Computed values

| Crystal | Space group | System | Theory | Remark | Result |
|---|---|---|---|---|---|
| In6NP5 | Pmm2 | - | DFT-PBEsol | - | G_VRH 33.00 GPa; Hill-averaged Young's modulus 85.92 GPa; Poisson's ratio (Voigt–Reuss–Hill average) 0.302; hardness (Vickers, empirical estimate) 4.983 GPa; longitudinal acoustic velocity (polycrystalline average) 4.794 km s⁻¹; polycrystalline shear wave velocity 2.554 km s⁻¹ |
| Sr3CaRh8 | Cm | neutral Vac_Sr (next to 12 Rh and 4 Sr), calculated in a cell of 36 atoms | r2SCAN+D3(BJ) | doubtful: the average over energy may be far from the value at the Fermi level itself, and can even change the other way | DOS near EF (about ±0.4 eV) 1.079 states/eV per atom |
| HfTi2N3 | P-3m1 | (01-12) facet, slab: large | the study of adsorption in BEEF-vdW (on RPBE's structures) | - | standard deviation of the hydrogen adsorption energy over the BEEF-vdW ensemble 0.22 eV |
| TiFePt2 | I4/mmm | - | DFT (r2SCAN) | - | bulk modulus 219 GPa |